Simulation summary

- YTiIr2Al (space group I-4m2): r2SCAN meta-GGA volume of the unit cell (Z = 2) 184.2 Å³
- Tl9SbAs2S9 (space group P3m1): MACE-MPA-0 (machine-learned potential) volume of the unit cell 614.0 Å³, number of formula units Z 1
- CsScO2 (space group R-3m): r2SCAN meta-GGA volume of the unit cell (hexagonal axes, 12 atoms) 193.8 Å³, volume per atom 16.15 Å³
- BiBr11 (space group P-1): r2SCAN+rVV10 volume of the unit cell 430.2 Å³, number of atoms in the cell 12, volume per atom 35.85 Å³